First-principles data

Zn2InN (space group R-3m, No. 166) | r²SCAN+SOC | unit-cell volume (hexagonal axes, Z = 3) 180.1 Å³
Cu6FeO8 (space group Fm-3m, No. 225) | r²SCAN+U | cell volume V 736.8 Å³ | number of atoms in the cell 60
YScIrZn (space group F-43m, No. 216) | hybrid DFT (HSE06) | cell volume 307.9 Å³ | number of formula units Z 4 | volume per atom 19.24 Å³
Cs3TiF8 (space group Cmcm, No. 63) | DFT (r2SCAN) | volume of the conventional unit cell (Z = 4) 1030 Å³
RuZn2 (space group P4/mmm, No. 123) | rSCAN | conventional cell volume 50.90 Å³ | number of atoms in the cell 3
gamma′-Co3Al | EAM (force field) | unit cell volume (4 atoms) 49.63 Å³
NaGeSb (space group P3m1, No. 156) | vdW-DF3-opt2 | unit cell volume 82.64 Å³ | number of atoms in the cell 3
Cu24Al7Sn (space group Pm-3m, No. 221) | DFT (r2SCAN) | conventional cell volume (Z = 1) 394.2 Å³
Ti2RuH2 (space group I4/mmm, No. 139) | DFT (r2SCAN) | unit-cell volume 101.2 Å³ | number of formula units Z 2 | volume per atom 10.12 Å³
zirconium nickel stannide half-Heusler | r²SCAN+rVV10 | volume of the conventional unit cell (12 atoms) 226.6 Å³
Sr4Br3ClI4 (space group P1) | rVV10 | unit-cell volume 485.3 Å³ | number of atoms in the cell 12
ZnP2Te (space group R3m, No. 160) | r²SCAN+D3(BJ) | unit cell volume (hexagonal axes, Z = 3) 258.5 Å³